Calculated properties

When Ag₂MnCl₆ (R3̄, no. 148) is calculated with r2SCAN+U+rVV10, the Ag local moment is -0.04 Bohr magnetons, the Mn local moment is 3.28 Bohr magnetons and the Cl local moment is -0.06 Bohr magnetons.
We ran r²SCAN on VPd₂Pt₄ (C2/m, no. 12) and found that its V local moment is 1.37 Bohr magnetons and its Pd local moment is -0.06 Bohr magnetons.
When CaHfRuO₆ (P3̄1c, no. 163) is calculated with r²SCAN, the Ru local moment is 1.14 Bohr magnetons and the O local moment is 0.06 Bohr magnetons.
We ran r²SCAN on MnIr2Te6 (C2/m) and found that its Mn local moment is 3.70 Bohr magnetons and its Ir local moment is -0.05 Bohr magnetons.
We ran r2SCAN+U on NH₄NiGa₂(PO₄)₃·2H₂O (C2/c, no. 15) and found that its Ni local moment is 1.73 Bohr magnetons.
We ran r²SCAN on Np(SeO₃)₂ (P2₁/c, no. 14) and found that its Np local moment is 2.62 Bohr magnetons.
When Na3AgU2Se6 (C2/m) is calculated with r2SCAN+rVV10, the U local moment is 2.03 Bohr magnetons.
When Nb₃Cr₂Mn₇ (R3̄m, no. 166) is calculated with r²SCAN, the Cr local moment is -2.58 Bohr magnetons.
When V₂Ni₈Rh (C2/m, no. 12) is calculated with r²SCAN, the V local moment is -0.24 Bohr magnetons and the Rh local moment is 0.23 Bohr magnetons.
When K₃Na₂PuO₆ (C2/m, no. 12) is calculated with r²SCAN, the Pu local moment is 1.21 Bohr magnetons.
When C16H38Cl2CuN6O8 (P-1) is calculated with r2SCAN+rVV10, the Cu local moment is 0.59 Bohr magnetons.
When C₂₂H₂₈N₂NiO₁₀ (P1̄, no. 2) is calculated with r2SCAN+rVV10, the N local moment is 0.04 Bohr magnetons and the Ni local moment is 1.65 Bohr magnetons.
We ran r²SCAN on Cu₂ZnMnS₄ (I4̄2m, no. 121) and found that its Cu local moment is -0.28 Bohr magnetons, its Mn local moment is 3.68 Bohr magnetons and its S local moment is -0.11 Bohr magnetons.
When Rb3ReBr2F6 (C2/m) is calculated with r²SCAN, the Re local moment is 0.91 Bohr magnetons.
When Cr₂Ni₉Sn (P4/mmm, no. 123) is calculated with r²SCAN, the Cr local moment is 2.53 Bohr magnetons.
We ran r²SCAN on ordered Sr₃In₀.₅Ga₀.₅ (I4/mmm, no. 139) and found that its Ga local moment is -0.06 Bohr magnetons.